DFT results

Task: estimate the DFT-HSE06 result for NaCaGaAs₂ (Cmc2₁, orthorhombic).
Answer: total magnetic moment 0.00 μB/formula unit

Q: What does optB88-vdW give for Ce₂CuO₄ (I4/mmm, tetragonal) (remark: another spin order may be lower)?
A: The total magnetic moment is 1.42 μB/formula unit.

Q: What does r2SCAN+rVV10 give for Cs₂NiSe₄ (C2/m, monoclinic)?
A: The total magnetic moment is 0.00 μB/formula unit.

Task: estimate the DFT-r2SCAN result for rock-salt tantalum carbide (Fm3̄m, cubic).
Answer: total magnetic moment 0.00 μB/formula unit

Task: estimate the DFT-HSE06 result for Zr2N2Te (P63/mmc).
Answer: total magnetic moment 0.00 μB/formula unit

Task: estimate the HSE06+D3 result for CuIn₃As₂Te₂ (P4̄m2, tetragonal).
Answer: total magnetic moment 0.00 μB/formula unit

Q: What does DFT-r2SCAN give for K₁₆BiV₁₅O₄₈ (Pm, monoclinic)?
A: The total magnetic moment is 0.00 μB/formula unit.

Task: estimate the DFT-r2SCAN result for Mg2AgIn (P4/mmm).
Answer: total magnetic moment 0.00 μB/formula unit